First-principles data

At the PBEsol level, trigonal In₂ScN₃ (P3̄m1) shows a C13 of 100.1 GPa, a C33 of 354.4 GPa, a C44 of 92.13 GPa, a νH of 0.257, a longitudinal wave speed cL in a polycrystal of 6.817 km/s and a shear sound speed (polycrystalline) of 3.897 km/s.
At the PBEsol level, CdZn2SeTe2 (I-4m2) shows a C13 of 42.40 GPa, a C33 of 68.50 GPa, a C44 of 27.65 GPa, a νH of 0.322, a longitudinal wave speed cL in a polycrystal of 3.704 km/s and a shear sound speed (polycrystalline) of 1.898 km/s.
At the r2SCAN level, TiTaRhAl (P4mm) shows a C13 of 118.3 GPa, a C33 of 220.2 GPa, a C44 of 110.2 GPa, a ħω_p (directional average) of 3.583 eV, an unscreened plasma energy in the basal plane of 3.770 eV and a c-axis Drude plasma frequency of 3.179 eV.
According to PBEsol, tetragonal GaAl₂As₂Sb (I4̄m2) has a C13 of 47.28 GPa, a C33 of 97.05 GPa, a C44 of 44.54 GPa, a νH of 0.265, an estimated Vickers hardness (empirical correlation) of 5.367 GPa and a longitudinal wave speed cL in a polycrystal of 5.029 km/s.
At the LDA level, rhombohedral LiSbTe₂ (R3̄m) shows a C13 of 24.64 GPa, a C33 of 55.68 GPa, a C44 of 24.73 GPa, a νH of 0.246, a longitudinal wave speed cL in a polycrystal of 3.415 km/s and a shear sound speed (polycrystalline) of 1.982 km/s.
In the lab, PbTiO3 (P4mm) shows a C13 of 70 GPa (tetragonal), a C33 of 60 GPa (single crystal, Brillouin scattering), a C44 of 69 GPa (tetragonal) and a Poisson's ratio of 0.2 (perovskite, ceramic, approximate). At the PBEsol level, tetragonal lead(II) titanate shows a C13 of 72.43 GPa, a C33 of 43.69 GPa, a C44 of 54.58 GPa, a νH of 0.258, a longitudinal wave speed cL in a polycrystal of 4.029 km/s and a shear sound speed (polycrystalline) of 2.300 km/s.
Measurements on Ru (P63/mmc) find a C13 of 167.4 GPa (hexagonal, single crystal, 293 K, ultrasonic), a C33 of 624 GPa (hcp, 300 K), a C44 of 180.6 GPa (hexagonal, single crystal, 298 K), a Poisson's ratio of 0.25 (hcp, 298 K, annealed), a longitudinal speed of sound of 6.534 km/s (298 K) and a transverse speed of sound of 3740 m/s (hcp). According to LDA, elemental ruthenium has a C13 of 213.3 GPa, a C33 of 733.4 GPa, a C44 of 211.7 GPa, a νH of 0.253, a longitudinal wave speed cL in a polycrystal of 7.205 km/s and a shear sound speed (polycrystalline) of 4.143 km/s.
According to PBEsol, tetragonal NbRu₂ (I4/mmm) has a C13 of 188.3 GPa, a C33 of 402.9 GPa, a C44 of 48.65 GPa, a ħω_p (directional average) of 5.916 eV, an unscreened plasma energy in the basal plane of 6.695 eV and a c-axis Drude plasma frequency of 3.918 eV.